Simulation summary

Crystal & Space group & System & Theory & Result & experiment \\
\hline
IrCuZn & C2/m & - & DFT-r2SCAN & E_hull 98 meV/atom; cohesive energy of the solid 4.23 eV/atom; N(EF) 0.38 per eV per atom; bare linear specific-heat coefficient γb 2.67 mJ/(mol K²); density ρ 13.55 g/cc; heat of formation with spin-orbit effects included -0.063 eV/atom & - \\
Cs3Ba2USe6 & C2/m & - & r2SCAN+rVV10 & Cv(50 K) 168 J/(mol K); Cv(100 K) 251 J/(mol K); Cv(200 K) 286 J/(mol K); Cv(298 K) 293 J/(mol K); Cv(600 K) 298 J/(mol K); Cv(1000 K) 299 J/(mol K) & - \\
LaY2Co2B2O3 & I4/mmm & biaxially strained by +0.5% in the (001) plane & PBEsol+DMFT & γ 8.07 mJ/(mol K²) & - \\
BaSrGe & F-43m & - & PET-OMAD-S (machine-learned potential) & softest optical mode frequency at q = 0 (negative if unstable) 102.5 1/cm; average linear CTE at 300 K 10.18 10⁻⁶/K; overall Grueneisen parameter (T = 300 K) 0.742; CP(T = 300 K) 74.19 J/(mol K); third-law entropy at 298.15 K 147.48 J/(mol K) & - \\
TaNbSi2N6 & C2/c & - & PET-MAD, harmonic, on a structure that the potential relaxed and DFT didn't & upper-to-lower edge frequency ratio of the lowest phonon band gap (machine-learning potential, 1 if no gap) 1.03; zero-point energy from a machine-learned potential 92.5 meV/atom; vibrational entropy at 298 K from a machine-learning potential 141 J/(mol K) & - \\
SrAg & Pnma & - & DFT-r2SCAN & E_hull 0.0 meV/atom; cohesive energy of the solid 2.62 eV/atom; N(EF) 0.52 per eV per atom; bare linear specific-heat coefficient γb 2.46 mJ/(mol K²); density ρ 5.14 g/cc & SrAg (orthorhombic, Pnma): density = 5.13 g/cm³ (X-ray diffraction) \\
vanadium dioxide (VO2) & I4/m & - & PBEsol+DMFT & γ 37.74 mJ/(mol K²) & - \\
Sm2ErYP4 & P2/m & - & DFT-r2SCAN & E_hull 5 meV/atom; N(EF) 0.08 per eV per atom; bare linear specific-heat coefficient γb 1.44 mJ/(mol K²); density ρ 6.01 g/cc & - \\
orthorhombic bismuth trisulfide (Bi2S3) & - & - & r2SCAN+rVV10 & Cv(50 K) 45.0 J/(mol K); Cv(100 K) 81.5 J/(mol K); Cv(200 K) 109.5 J/(mol K); Cv(298 K) 117.5 J/(mol K); Cv(600 K) 123.0 J/(mol K); Cv(1000 K) 124.0 J/(mol K) & heat capacity = 122.2 J/(mol K) (298 K) \\
TaW2Mo2 & R-3m & - & PBEsol+DMFT & γ 5.435 mJ/(mol K²) & - \\
ordered LiTa0.125Nb0.875O3 & R3 & - & DFT-r2SCAN & Cv(50 K) 8.5 J/(mol K); Cv(100 K) 33.0 J/(mol K); Cv(200 K) 73.5 J/(mol K); Cv(298 K) 94.0 J/(mol K); Cv(600 K) 115.0 J/(mol K); Cv(1000 K) 121.0 J/(mol K) & - \\
BeCd2S2Se & Imm2 & - & DFT-r2SCAN & softest optical mode frequency at q = 0 (negative if unstable) 45.33 1/cm; average linear CTE at 300 K 5.182 10⁻⁶/K; overall Grueneisen parameter (T = 300 K) 0.617; CP(T = 300 K) 134.76 J/(mol K); third-law entropy at 298.15 K 192.42 J/(mol K) & - \\
Hf2V3Rh & R-3m & - & DFT-r2SCAN & E_hull 0.0 meV/atom; cohesive energy of the solid 5.74 eV/atom; N(EF) 0.44 per eV per atom; bare linear specific-heat coefficient γb 6.24 mJ/(mol K²); density ρ 10.52 g/cc; heat of formation with spin-orbit effects included -0.379 eV/atom & - \\
TaAgAu2 & P4/mmm & - & DFT-r2SCAN & E_hull 49 meV/atom; cohesive energy of the solid 4.48 eV/atom; N(EF) 0.54 per eV per atom; bare linear specific-heat coefficient γb 5.08 mJ/(mol K²); density ρ 16.34 g/cc; heat of formation with spin-orbit effects included -0.082 eV/atom & - \\
IrMn2Al3 & P4/mmm & - & PBEsol+DMFT & γ 72.00 mJ/(mol K²) & - \\
SrIrRhS6 & P312 & - & PBEsol+DMFT & γ 7.335 mJ/(mol K²) & - \\
Cs2AgAuCl6 & I4/mmm & - & r2SCAN+rVV10 & Cv(50 K) 128 J/(mol K); Cv(100 K) 189 J/(mol K); Cv(200 K) 228 J/(mol K); Cv(298 K) 239 J/(mol K); Cv(600 K) 247 J/(mol K); Cv(1000 K) 248 J/(mol K) & - \\
Nb5N6 & P63/mcm & - & DFT-r2SCAN & specific heat (300 K) 0.377 J/(g K); Cel 2 J/(mol K) & - \\
Au3Ge2Sb2 & C2/m & - & DFT-r2SCAN & E_hull 90 meV/atom; cohesive energy of the solid 3.25 eV/atom; N(EF) 0.33 per eV per atom; bare linear specific-heat coefficient γb 5.53 mJ/(mol K²); density ρ 10.21 g/cc; heat of formation with spin-orbit effects included 0.033 eV/atom & - \\
La3Cu2Ga9 & Immm & - & DFT-r2SCAN & E_hull 84 meV/atom; cohesive energy of the solid 3.77 eV/atom; N(EF) 0.43 per eV per atom; bare linear specific-heat coefficient γb 14.3 mJ/(mol K²); density ρ 7.09 g/cc & - \\
La2Ru2Zn & Immm & - & DFT-r2SCAN & E_hull 61 meV/atom; cohesive energy of the solid 4.66 eV/atom; N(EF) 0.52 per eV per atom; bare linear specific-heat coefficient γb 6.15 mJ/(mol K²); density ρ 8.47 g/cc & - \\
ordered Hf0.25Zr0.75C & Pm-3m & - & DFT-r2SCAN & E_hull 4 meV/atom; cohesive energy of the solid 7.76 eV/atom; N(EF) 0.12 per eV per atom; bare linear specific-heat coefficient γb 0.58 mJ/(mol K²); density ρ 8.03 g/cc; heat of formation with spin-orbit effects included -1.020 eV/atom & - \\
β-NiZn & Pm-3m & - & PBEsol+DMFT & γ 3.410 mJ/(mol K²) & - \\
CaZnAsF & P4/nmm & - & DFT-PBEsol & average linear CTE at 300 K 17.34 10⁻⁶/K; overall Grueneisen parameter (T = 300 K) 1.466; CP(T = 300 K) 95.20 J/(mol K); third-law entropy at 298.15 K 127.52 J/(mol K) & - \\